Compound & Space group & Case & Functional & Remark & Result \\
\hline
LaIn5 & Immm & gap: HSE06, wavelength: 248, period: 100, width: 30, height: 150 & an index that was given by hand & with an index that was given by hand & 248 nm extinction ratio as a wire-grid polarizer 16.1 dB; pass-axis transmittance of the wire grid at 248 nm 43 %; real part of the film's complex refractive index at 248 nm 1.03; film extinction coefficient at 248 nm 2.09 \\
PtSbS & P213 & - & Meep, on r2SCAN & - & 248 nm extinction ratio as a wire-grid polarizer 32.4 dB; pass-axis transmittance of the wire grid at 248 nm 45 % \\
LaAg2Al3 intermetallic & P6/mmm, hexagonal & - & Meep, on r2SCAN & - & 248 nm extinction ratio as a wire-grid polarizer 22.6 dB; pass-axis transmittance of the wire grid at 248 nm 49 % \\
calcium tin telluride (Ca3SnTe4) & Pm-3m, cubic & - & Meep, on r2SCAN+rVV10 with the gap of HSE06 & - & 248 nm extinction ratio as a wire-grid polarizer 36.4 dB; pass-axis transmittance of the wire grid at 248 nm 43 % \\